Computed values

* MgMnAl9 (P63/mmc): r2SCAN meta-GGA density of electronic states at ε_F 0.48 per eV per atom
* Mg3RhGa3 (C2/m): r2SCAN meta-GGA free-carrier plasma frequency 5.04 eV, root-mean-square Fermi velocity 7.24 ×10⁵ m/s, resistivity–mean free path product (ρλ) 15.3 ×10⁻¹⁶ Ω m², lowest Drude plasma frequency 3.22 eV, largest principal value of ω_p 6.60 eV, ρλ along the most favorable axis 9.79 ×10⁻¹⁶ Ω m²
* Gd2RuO6 (C2/c): r2SCAN shifted to the HSE06 gap computed absorption onset relative to the band gap 0.14 eV, threshold energy for direct absorption of 10 per micrometer 2.66 eV, direct-transition absorption coefficient α(589 nm) 0.00 per μm, η_max of an ideal 0.5 μm thick solar cell (direct transitions only) 15.3 %
* CaMgPt2P2 (P-3m1), (1 1 -2) slab: r2SCAN meta-GGA workfunction 3.86 eV
* CaGdCuSeS2 (Cmcm): r2SCAN meta-GGA average Ca Bader charge 1.54 e, average Gd Bader charge 1.88 e, average Cu Bader charge 0.33 e, average Se Bader charge -1.19 e, average S Bader charge -1.28 e
* LaCu2AlS4 (I222): r2SCAN meta-GGA (remark: has imaginary modes) ε_inf 7.90, refraction index 2.81, n_max − n_min 0.155, reflectivity below the band gap 0.226, electronic polarizability volume 26.2 Å³ per formula unit, maximum polar LO phonon wavenumber 474 cm⁻¹
* In2BiSbO8 (Immm): TASK computed direct band gap 0.728 eV
* La3Pt4 (R-3), (14-50) surface, ending in Pt over La: r2SCAN meta-GGA vertical relaxation of surface platinum (negative towards the centre of the slab) -0.30 Å
* Sc2FeRu2Rh3B2 (Pbam): r2SCAN meta-GGA electric field gradient V_zz at Sc -2.40 ×10²¹ V/m², asymmetry parameter of the electric field gradient at Sc 0.98, absolute value of eQV_zz/h at the scandium nucleus 12.8 MHz, highest zero-field quadrupole resonance frequency of the Sc nuclei 2.46 MHz, electric field gradient V_zz at Fe 1.59 ×10²¹ V/m², asymmetry parameter of the electric field gradient at Fe 0.33
* Pt3Pd3Zn (P63/m), neutral Pt-on-Zn antisite, 28-atom cell: HSE06 hybrid DFT D(E) averaged from about 0.4 eV below to about 0.4 eV above E_F 0.948 states/eV per atom
* Ba2Se (P-3m1): r2SCAN+rVV10 spectral reflectance R(λ) at 450 nm 15 %, spectral reflectance R(λ) at 550 nm 11 %, spectral reflectance R(λ) at 633 nm 11 %, spectral reflectance R(λ) at 650 nm 10 %
* BaGdZn2Ge2 (P-3m1): r2SCAN meta-GGA maximum atomic magnetic moment μ_max 7.20 Bohr magnetons, spontaneous magnetization 0.64 T, absolute DOS spin polarization at E_F 40 %, ferromagnetic stabilization energy relative to the lowest competing magnetic order 13 meV per magnetic atom